Computed values

Sc3PtSn3 (space group C2/m) was studied in r2SCAN, where its interband ε$_{2}$ averaged over 800–2500 nm equals 32.
ThRhSn (space group P-62m) was studied in r2SCAN, where its interband ε$_{2}$ averaged over 800–2500 nm equals 21.
Within r2SCAN, ScHfFeCo (space group P4mm) is found to have an interband ε$_{2}$ averaged over 800–2500 nm of 24.
Ti$_{2}$CuZn$_{5}$ (space group I4/mmm) was studied in r2SCAN, where its interband ε$_{2}$ averaged over 800–2500 nm equals 19.
Within r2SCAN, Zr4AgIn5 (space group P4/mmm) is found to have an interband ε$_{2}$ averaged over 800–2500 nm of 22.
Sc$_{2}$Si (space group P-62m) was studied in r2SCAN, where its interband ε$_{2}$ averaged over 800–2500 nm equals 16.
LaAu$_{9}$Bi$_{2}$ (space group R-3m) was studied in r2SCAN, where its interband ε$_{2}$ averaged over 800–2500 nm equals 39.
Within r2SCAN, Ti$_{5}$Pd$_{5}$Cu$_{2}$ (space group C2/m) is found to have an interband ε$_{2}$ averaged over 800–2500 nm of 43.
Within r²SCAN+rVV10, MgGaTe$_{3}$ (space group P2$_{1}$/m) is found to have an interband ε$_{2}$ averaged over 800–2500 nm of 1.0.
La$_{2}$YAl$_{2}$ (space group P4/mbm) was studied in r2SCAN, where its interband ε$_{2}$ averaged over 800–2500 nm equals 40.
La$_{3}$Zn$_{2}$Al (space group P-3m1) was studied in r2SCAN, where its interband ε$_{2}$ averaged over 800–2500 nm equals 33.
Cu$_{3}$Au$_{2}$ (space group Immm) was studied in r2SCAN, where its interband ε$_{2}$ averaged over 800–2500 nm equals 24.
YRhB$_{4}$ (space group I4/mmm) was studied in r2SCAN, where its interband ε$_{2}$ averaged over 800–2500 nm equals 21.
Within r2SCAN, MgHf$_{4}$Pd$_{15}$ (space group P4/mmm) is found to have an interband ε$_{2}$ averaged over 800–2500 nm of 12.
Within r2SCAN, Sc3Rh2In (space group P4/mmm) is found to have an interband ε$_{2}$ averaged over 800–2500 nm of 36.
HfRu$_{2}$Zn (space group P4/mmm) was studied in r2SCAN, where its interband ε$_{2}$ averaged over 800–2500 nm equals 35.
Within r2SCAN, LiPdAu$_{2}$O$_{4}$ (space group C2/m) is found to have an interband ε$_{2}$ averaged over 800–2500 nm of 6.3.
Within r2SCAN, CuAg$_{8}$ (space group C2/m) is found to have an interband ε$_{2}$ averaged over 800–2500 nm of 2.1.
Within r2SCAN, NbRh3Ga2 (space group P4/mmm) is found to have an interband ε$_{2}$ averaged over 800–2500 nm of 24.
Within r2SCAN, Sc$_{2}$RhAl$_{8}$ (space group P4/mmm) is found to have an interband ε$_{2}$ averaged over 800–2500 nm of 27.
FeBON (space group P4/nmm) was studied in r2SCAN, where its interband ε$_{2}$ averaged over 800–2500 nm equals 10.
Within r2SCAN, ScHf$_{3}$N (space group Pmn2$_{1}$) is found to have an interband ε$_{2}$ averaged over 800–2500 nm of 34.
Y$_{2}$Al$_{2}$SnSi (space group Amm2) was studied in r2SCAN, where its interband ε$_{2}$ averaged over 800–2500 nm equals 29.
Within r2SCAN, Zr$_{5}$Sn$_{3}$ (space group P6$_{3}$/mcm) is found to have an interband ε$_{2}$ averaged over 800–2500 nm of 27.
Sr$_{2}$Sn$_{3}$Ge (space group Pmm2) was studied in r2SCAN, where its interband ε$_{2}$ averaged over 800–2500 nm equals 22.
Within r2SCAN, La$_{4}$Ga$_{3}$ (space group R-3) is found to have an interband ε$_{2}$ averaged over 800–2500 nm of 44.
Within r2SCAN, Hf3Ni4Ge4 (space group Immm) is found to have an interband ε$_{2}$ averaged over 800–2500 nm of 31.
Pd$_{2}$Ag$_{5}$Al (space group Pbam) was studied in r2SCAN, where its interband ε$_{2}$ averaged over 800–2500 nm equals 48.
NiRu4P3 (space group P63mc) was studied in r2SCAN, where its interband ε$_{2}$ averaged over 800–2500 nm equals 32.
Within r²SCAN+rVV10, BaLaNi$_{2}$Sb$_{2}$ (space group P-3m1) is found to have an interband ε$_{2}$ averaged over 800–2500 nm of 18.
Y$_{2}$CoPd (space group P4/mmm) was studied in r2SCAN, where its interband ε$_{2}$ averaged over 800–2500 nm equals 14.
Within r2SCAN, Ni$_{2}$NbAl (space group P6$_{3}$/mmc) is found to have an interband ε$_{2}$ averaged over 800–2500 nm of 22.